InAl2N3 (No. 156)
functional: PBE
unit cell volume (6 atoms): 74.22 Å³